First-principles data

According to r2SCAN, the Li-Ca-Ga compound LiCaGa4 (space group P-6m2, No. 187) has a cell volume (6 atoms) of 114.1 Å³.

At the r2SCAN level, In2Al3GaP4As2 (space group C2, No. 5) shows a unit cell volume of 549.5 Å³ and a number of atoms in the cell of 24.